{"formula": "C5H4N2O2", "sg": "Pnma, #62", "xc": "r2SCAN+rVV10", "average C Bader charge [e]": 0.80, "average H Bader charge [e]": 0.27, "average O Bader charge [e]": -1.24, "average N Bader charge [e]": -1.28}
{"formula": "Ca5PuS6", "sg": "C2/m, #12", "xc": "DFT-r2SCAN", "average Ca Bader charge [e]": 1.50, "average Pu Bader charge [e]": 1.60, "average S Bader charge [e]": -1.52}
{"formula": "CsRbSiTe2Se", "sg": "C2/m, #12", "xc": "r2SCAN+rVV10", "average Cs Bader charge [e]": 0.78, "average Rb Bader charge [e]": 0.80, "average Si Bader charge [e]": 1.46, "average Te Bader charge [e]": -0.92, "average Se Bader charge [e]": -1.21}
{"formula": "Ra4PbO5", "sg": "I4, #79", "xc": "DFT-r2SCAN", "average Ra Bader charge [e]": 1.53, "average Pb Bader charge [e]": 1.07, "average O Bader charge [e]": -1.44}
{"formula": "Y4PdO7", "sg": "P-1, #2", "xc": "DFT-r2SCAN", "average Y Bader charge [e]": 2.21, "average Pd Bader charge [e]": 0.74, "average O Bader charge [e]": -1.37}
{"formula": "Na4NpTa3N8", "sg": "R-3m, #166", "xc": "DFT-r2SCAN", "average Na Bader charge [e]": 0.85, "average Np Bader charge [e]": 2.21, "average Ta Bader charge [e]": 2.57, "average N Bader charge [e]": -1.66}
{"formula": "Y2Ag3GeTe6", "sg": "C2/m, #12", "xc": "r2SCAN+rVV10", "average Ag Bader charge [e]": 0.24, "average Y Bader charge [e]": 1.83, "average Ge Bader charge [e]": 0.48, "average Te Bader charge [e]": -0.81}
{"formula": "C13H24N2O", "sg": "P2/c, #13", "xc": "r2SCAN+rVV10", "average C Bader charge [e]": 0.23, "average H Bader charge [e]": 0.04, "average O Bader charge [e]": -1.30, "average N Bader charge [e]": -1.30}
{"formula": "HfRhIrAl", "sg": "F-43m", "xc": "DFT-r2SCAN", "average Hf Bader charge [e]": 1.79, "average Rh Bader charge [e]": -1.32, "average Ir Bader charge [e]": -2.32, "average Al Bader charge [e]": 1.84}
{"formula": "Rb3Cu2F7", "sg": "I4/mmm, #139", "xc": "r2SCAN+U", "average Rb Bader charge [e]": 0.90, "average Cu Bader charge [e]": 1.44, "average F Bader charge [e]": -0.80}
{"formula": "Pb(SeO3)2", "sg": "P21/c", "xc": "DFT-r2SCAN", "average Pb Bader charge [e]": 2.25, "average Se Bader charge [e]": 2.13, "average O Bader charge [e]": -1.08}
{"formula": "Sc2ZrSi2", "sg": "P4/mbm, #127", "xc": "DFT-r2SCAN", "average Sc Bader charge [e]": 1.44, "average Zr Bader charge [e]": 0.68, "average Si Bader charge [e]": -1.78}
{"formula": "Er3Pt", "sg": "Pnma, #62", "xc": "DFT-r2SCAN", "average Er Bader charge [e]": 0.93, "average Pt Bader charge [e]": -2.80}
{"formula": "La2Cu2P3", "sg": "C2/m, #12", "xc": "DFT-r2SCAN", "average La Bader charge [e]": 1.62, "average Cu Bader charge [e]": 0.19, "average P Bader charge [e]": -1.21}
{"formula": "MgRh2Sn4", "sg": "R-3m, #166", "xc": "DFT-r2SCAN", "average Mg Bader charge [e]": 1.53, "average Rh Bader charge [e]": -1.19, "average Sn Bader charge [e]": 0.21}
{"formula": "Cs3Nd2SmS6", "sg": "C2/m, #12", "xc": "r2SCAN+rVV10", "average Cs Bader charge [e]": 0.79, "average Nd Bader charge [e]": 1.97, "average Sm Bader charge [e]": 1.96, "average S Bader charge [e]": -1.38}
{"formula": "BaCa6O(AsO4)4", "sg": "R-3m, #166", "xc": "DFT-r2SCAN", "average Ba Bader charge [e]": 1.71, "average Ca Bader charge [e]": 1.63, "average As Bader charge [e]": 2.80, "average O Bader charge [e]": -1.33}
{"formula": "V5WRu2", "sg": "I4/mmm", "xc": "DFT-r2SCAN", "average V Bader charge [e]": 0.73, "average W Bader charge [e]": -1.20, "average Ru Bader charge [e]": -1.22}
{"formula": "CaCu3Co4O12", "sg": "Im-3, #204", "xc": "r2SCAN+U", "average Ca Bader charge [e]": 1.61, "average Cu Bader charge [e]": 1.36, "average Co Bader charge [e]": 1.58, "average O Bader charge [e]": -1.00}
{"formula": "Mg4PdPt2", "sg": "R-3m, #166", "xc": "DFT-r2SCAN", "average Mg Bader charge [e]": 1.57, "average Pd Bader charge [e]": -1.12, "average Pt Bader charge [e]": -2.58}
{"formula": "GaCr2Te4", "sg": "Fd-3m, #227", "xc": "r2SCAN+rVV10", "average Ga Bader charge [e]": 0.62, "average Cr Bader charge [e]": 1.00, "average Te Bader charge [e]": -0.65}
{"formula": "Rb2PaNp2Se6", "sg": "C2/m, #12", "xc": "r2SCAN+rVV10", "average Rb Bader charge [e]": 0.81, "average Pa Bader charge [e]": 2.10, "average Np Bader charge [e]": 1.80, "average Se Bader charge [e]": -1.22}
{"formula": "Sc2GaGe", "sg": "P2_1/m, #11", "xc": "DFT-r2SCAN", "average Sc Bader charge [e]": 1.49, "average Ga Bader charge [e]": -1.30, "average Ge Bader charge [e]": -1.68}
{"formula": "RhS2Br12", "sg": "R-3m, #166", "xc": "r2SCAN+rVV10", "average Rh Bader charge [e]": 0.79, "average S Bader charge [e]": 0.26, "average Br Bader charge [e]": -0.11}